Ta3Mn8Al5 (P4/mmm, no. 123) / r2SCAN / crystal density 7.99 g/cc / ΔE vs. competing phases 22 meV/atom / cohesive energy of the solid 4.47 eV/atom / total density of states (TDOS) at E_F 0.46 per eV per atom